DFT results

Compound & Symmetry & Theory & Remark & Enthalpy of mixing ΔH_mix with respect to pure I4/mmm indium and I4/mmm tin [meV per atom] \\
\hline
In3Sn & I4/mmm & PET-OMat-S (machine-learned potential) & doubtful: the cell and its end members may not have kept one structure & -18.62 \\